Task: estimate the r²SCAN+rVV10 result for C8H20Br2N2 (No. 14).
Answer: energy above hull 132 meV/atom, cohesive energy 3.99 eV/atom and density 1.87 g/cm³

Task: estimate the r²SCAN+rVV10 result for Fr2CoS2 (No. 72).
Answer: energy above hull 0.0 meV/atom, density 5.86 g/cm³ and formation energy with spin-orbit coupling -1.011 eV/atom

Q: What does r²SCAN+rVV10 give for Tl2PdI2Br2 (Pmm2)?
A: The energy above hull is 57 meV/atom, the cohesive energy is 2.75 eV/atom, the density is 6.06 g/cm³ and the formation energy with spin-orbit coupling is -0.551 eV/atom.

Task: estimate the r²SCAN+U result for Bi2CuMnO6 (C2/m).
Answer: energy above hull 74 meV/atom, density 8.65 g/cm³ and formation energy with spin-orbit coupling -1.263 eV/atom

Q: What does r²SCAN+rVV10 give for K3Y3US8 (R-3m)?
A: The energy above hull is 17 meV/atom, the cohesive energy is 5.20 eV/atom and the density is 3.56 g/cm³.

Q: What does r2SCAN meta-GGA give for Cs2KSc3F12 (R-3m)?
A: The energy above hull is 17 meV/atom, the cohesive energy is 5.27 eV/atom and the density is 3.34 g/cm³.

Q: What does r2SCAN meta-GGA give for Cu2HfTeS2 (C2/m)?
A: The energy above hull is 80 meV/atom, the cohesive energy is 4.58 eV/atom, the density is 6.16 g/cm³ and the formation energy with spin-orbit coupling is -0.854 eV/atom.

Task: estimate the r2SCAN meta-GGA result for Mg2AlO2(BO3) (No. 55).
Answer: energy above hull 3 meV/atom, cohesive energy 6.07 eV/atom and density 3.44 g/cm³